Simulation summary

Ca2PdPt3Sn4 in P-4m2 by r²SCAN -> hull distance 36 meV atom⁻¹, cohesive energy E_c 4.62 eV per atom, Fermi-level density of states 0.41 per eV per atom, Sommerfeld constant without mass enhancement 9.7 mJ/(mol K²), theoretical density 9.27 g/cc, formation energy per atom including spin-orbit coupling -0.765 eV per atom
ordered Cu₃Sn₀.₅Si₀.₅ in Pmm2 by r²SCAN -> hull distance 59 meV atom⁻¹, cohesive energy E_c 3.90 eV per atom, Fermi-level density of states 0.24 per eV per atom, Sommerfeld constant without mass enhancement 2.20 mJ/(mol K²), theoretical density 8.51 g/cc, formation energy per atom including spin-orbit coupling 0.009 eV per atom
HfPtCuGa in F-43m by r²SCAN -> hull distance 117 meV atom⁻¹, cohesive energy E_c 5.36 eV per atom, Fermi-level density of states 0.30 per eV per atom, Sommerfeld constant without mass enhancement 2.84 mJ/(mol K²), theoretical density 13.5 g/cc, formation energy per atom including spin-orbit coupling -0.661 eV per atom
Na₄Ce₃PaSe₈ in R-3m by r2SCAN+rVV10 -> hull distance 19 meV atom⁻¹, cohesive energy E_c 4.70 eV per atom, Fermi-level density of states 0.47 per eV per atom, Sommerfeld constant without mass enhancement 17.8 mJ/(mol K²), theoretical density 5.26 g/cc, formation energy per atom including spin-orbit coupling -1.824 eV per atom
Ba3LaZn4 in P4/mmm by r²SCAN -> hull distance 55 meV atom⁻¹, cohesive energy E_c 2.19 eV per atom, Fermi-level density of states 0.63 per eV per atom, Sommerfeld constant without mass enhancement 11.84 mJ/(mol K²), theoretical density 5.31 g/cc
Ba₂Mg₁₂Ga₇ in P-3 by r²SCAN -> hull distance 21 meV atom⁻¹, cohesive energy E_c 2.36 eV per atom, Fermi-level density of states 0.45 per eV per atom, Sommerfeld constant without mass enhancement 22.1 mJ/(mol K²), theoretical density 3.58 g/cc
Sc₂RuPtGa₄ in Amm2 by r²SCAN -> hull distance 60 meV atom⁻¹, cohesive energy E_c 4.67 eV per atom, Fermi-level density of states 0.62 per eV per atom, Sommerfeld constant without mass enhancement 11.68 mJ/(mol K²), theoretical density 8.22 g/cc, formation energy per atom including spin-orbit coupling -0.746 eV per atom
Ce3TiSb5 in P63/mcm by r2SCAN+rVV10 -> hull distance 0.0 meV atom⁻¹, cohesive energy E_c 4.64 eV per atom, Fermi-level density of states 0.57 per eV per atom, Sommerfeld constant without mass enhancement 12.06 mJ/(mol K²), theoretical density 7.47 g/cc, formation energy per atom including spin-orbit coupling -1.099 eV per atom
La₂YMg in P4mm by r²SCAN -> hull distance 16 meV atom⁻¹, cohesive energy E_c 3.48 eV per atom, Fermi-level density of states 0.88 per eV per atom, Sommerfeld constant without mass enhancement 8.28 mJ/(mol K²), theoretical density 4.84 g/cc
Cr2Pd9Au in P4/mmm by r²SCAN -> hull distance 1 meV atom⁻¹, cohesive energy E_c 4.07 eV per atom, Fermi-level density of states 1.40 per eV per atom, Sommerfeld constant without mass enhancement 39.7 mJ/(mol K²), theoretical density 11.61 g/cc, formation energy per atom including spin-orbit coupling -0.130 eV per atom
Sr₂InTcO₆ in P2₁/c by r²SCAN -> hull distance 12 meV atom⁻¹, cohesive energy E_c 5.30 eV per atom, Fermi-level density of states 0.08 per eV per atom, Sommerfeld constant without mass enhancement 1.9 mJ/(mol K²), theoretical density 6.13 g/cc
Zr2Ti3Co4 in P21/c by r²SCAN -> hull distance 135 meV atom⁻¹, cohesive energy E_c 5.13 eV per atom, Fermi-level density of states 0.80 per eV per atom, Sommerfeld constant without mass enhancement 16.92 mJ/(mol K²), theoretical density 6.95 g/cc
PdPt₂B in Imma by r²SCAN -> hull distance 45 meV atom⁻¹, cohesive energy E_c 5.62 eV per atom, Fermi-level density of states 0.56 per eV per atom, Sommerfeld constant without mass enhancement 5.28 mJ/(mol K²), theoretical density 15.57 g/cc, formation energy per atom including spin-orbit coupling -0.183 eV per atom
TaCoPd in C2/m by r²SCAN -> hull distance 28 meV atom⁻¹, cohesive energy E_c 5.87 eV per atom, Fermi-level density of states 0.31 per eV per atom, Sommerfeld constant without mass enhancement 2.19 mJ/(mol K²), theoretical density 13.19 g/cc, formation energy per atom including spin-orbit coupling -0.281 eV per atom
Rb3In2Bi3 in Cmcm by r2SCAN+rVV10 -> hull distance 14 meV atom⁻¹, cohesive energy E_c 2.36 eV per atom, Fermi-level density of states 0.06 per eV per atom, Sommerfeld constant without mass enhancement 1.12 mJ/(mol K²), theoretical density 6.05 g/cc, formation energy per atom including spin-orbit coupling -0.441 eV per atom
ReIr3 in P63/mmc by r²SCAN -> hull distance 53 meV atom⁻¹, cohesive energy E_c 7.37 eV per atom, Fermi-level density of states 0.85 per eV per atom, Sommerfeld constant without mass enhancement 8.00 mJ/(mol K²), theoretical density 22.22 g/cc, formation energy per atom including spin-orbit coupling -0.132 eV per atom
La₂ZrNi₉ in R-3m by r²SCAN -> hull distance 73 meV atom⁻¹, cohesive energy E_c 4.87 eV per atom, Fermi-level density of states 0.75 per eV per atom, Sommerfeld constant without mass enhancement 21.1 mJ/(mol K²), theoretical density 8.67 g/cc
Ca₆AuSb₂ in P-62m by r2SCAN+rVV10 -> hull distance 19 meV atom⁻¹, cohesive energy E_c 3.42 eV per atom, Fermi-level density of states 0.14 per eV per atom, Sommerfeld constant without mass enhancement 2.88 mJ/(mol K²), theoretical density 4.19 g/cc, formation energy per atom including spin-orbit coupling -0.908 eV per atom
La2Pt4Si3Sb in P-4m2 by r²SCAN -> hull distance 83 meV atom⁻¹, cohesive energy E_c 5.79 eV per atom, Fermi-level density of states 0.52 per eV per atom, Sommerfeld constant without mass enhancement 12.2 mJ/(mol K²), theoretical density 10.79 g/cc, formation energy per atom including spin-orbit coupling -1.057 eV per atom
La₅Au₂In in I4/mcm by r²SCAN -> hull distance 12 meV atom⁻¹, cohesive energy E_c 4.25 eV per atom, Fermi-level density of states 0.96 per eV per atom, Sommerfeld constant without mass enhancement 18.16 mJ/(mol K²), theoretical density 8.00 g/cc, formation energy per atom including spin-orbit coupling -0.658 eV per atom
PrRe₄Si₂ in Cmmm by r²SCAN (remark: 4f levels left out) -> hull distance 10 meV atom⁻¹, Fermi-level density of states 0.61 per eV per atom, Sommerfeld constant without mass enhancement 10.15 mJ/(mol K²), theoretical density 12.97 g/cc, formation energy per atom including spin-orbit coupling -0.446 eV per atom
Cu7Ag in Cmmm by r²SCAN -> hull distance 57 meV atom⁻¹, cohesive energy E_c 3.71 eV per atom, Fermi-level density of states 0.30 per eV per atom, Sommerfeld constant without mass enhancement 5.76 mJ/(mol K²), theoretical density 9.40 g/cc
Sn₂SbSe₃ in Immm by r2SCAN+rVV10 -> hull distance 133 meV atom⁻¹, cohesive energy E_c 3.24 eV per atom, Fermi-level density of states 0.32 per eV per atom, Sommerfeld constant without mass enhancement 4.44 mJ/(mol K²), theoretical density 6.21 g/cc, formation energy per atom including spin-orbit coupling -0.262 eV per atom
Y₄Au₃Ge in Pmm2 by r²SCAN -> hull distance 22 meV atom⁻¹, cohesive energy E_c 4.78 eV per atom, Fermi-level density of states 0.55 per eV per atom, Sommerfeld constant without mass enhancement 10.48 mJ/(mol K²), theoretical density 8.88 g/cc, formation energy per atom including spin-orbit coupling -0.985 eV per atom